orthorhombic N15Y13 (Cmmm) was studied in DFT (r2SCAN), where its energy of formation equals -1.8 eV per atom. Within DFT (LDA), Ga3AlPSb3 (Cm) (remark: doubtful: it includes the strain energy of another functional's geometry) is found to have an energy of formation of -0.2 eV per atom. tetragonal Ga2PdPtSr (P4/nmm) was studied in DFT (r2SCAN), where its energy of formation equals -0.9 eV per atom. Within DFT (LDA), SbNTe (P21/c) (remark: doubtful: it includes the strain energy of another functional's geometry) is found to have an energy of formation of 0.1 eV per atom.